Calculated properties

Sr2ZrTiO6 (P4/mmm) by r2SCAN => cell volume (10 atoms) 131.5 Å³
anti-ThCr2Si2-type BiLa₂O₂ by r2SCAN => cell volume (Z = 2) 236.0 Å³
manganese aluminate spinel (No. 227) by r2SCAN+U => cell volume (Z = 8) 553.3 Å³
LaN (lanthanum nitride) (No. 194) by PBE => cell volume 86.44 Å³, number of formula units Z 2
Pb₃Se₂Te (No. 164) by PBE => cell volume (6 atoms) 190.5 Å³
Ni₃Mg₂Si Laves phase by r2SCAN => cell volume (hexagonal axes, 18 atoms) 232.3 Å³, volume per atom 12.90 Å³
double perovskite strontium magnesium tungstate (No. 87) by PET-OMAD-S+D3(BJ) (machine-learned potential) => cell volume (Z = 2) 240.0 Å³, volume per atom 12.00 Å³
Ce3Al (P63/mmc) by revPBE => cell volume (Z = 2) 213.4 Å³